According to r²SCAN, ZrRhGe (Pnma) has an energy below which phonons contribute half of the electrical resistivity at 77 K of 14 meV.
At the PBEsol with spin–orbit coupling level, orthorhombic AgPtPd2 (Cmmm) shows an energy below which phonons contribute half of the electrical resistivity at 77 K of 13 meV.
At the PBEsol with spin–orbit coupling level, Ta3Ga2 (P4/mbm) shows an energy below which phonons contribute half of the electrical resistivity at 77 K of 13 meV.
At the r²SCAN level, Ta4WMo (P4/mmm) shows an energy below which phonons contribute half of the electrical resistivity at 77 K of 15 meV.
According to PBEsol with spin–orbit coupling, cubic PaO2 (Fm-3m) has an energy below which phonons contribute half of the electrical resistivity at 77 K of 18 meV.
At the PBEsol with spin–orbit coupling level, hexagonal Ir3LaB2 (P6/mmm) shows an energy below which phonons contribute half of the electrical resistivity at 77 K of 7.8 meV.
According to r²SCAN, tetragonal Cu2ThSi2 (I4/mmm) has an energy below which phonons contribute half of the electrical resistivity at 77 K of 12 meV.
According to r²SCAN, orthorhombic Sc2SiS (Cmcm) has an energy below which phonons contribute half of the electrical resistivity at 77 K of 20 meV.
At the r²SCAN level, LuCuIn (P-62m) shows an energy below which phonons contribute half of the electrical resistivity at 77 K of 9.7 meV.
At the r²SCAN level, CsCl-type MgRh (Pm-3m) shows an energy below which phonons contribute half of the electrical resistivity at 77 K of 13 meV.
At the r²SCAN level, face-centered cubic Pb shows an energy below which phonons contribute half of the electrical resistivity at 77 K of 4.6 meV.
According to PBEsol with spin–orbit coupling, hexagonal Al3Cu2PtZr3 (P-62m) has an energy below which phonons contribute half of the electrical resistivity at 77 K of 17 meV.
According to r²SCAN, Mo5B2P (I4/mcm) has an energy below which phonons contribute half of the electrical resistivity at 77 K of 15 meV.